Computed values

magnesium chromium fluoride MgCrF$_{5}$ (space group P2$_{1}$/c, #14); r2SCAN+U; cell volume (Z = 4): 331.2 Å³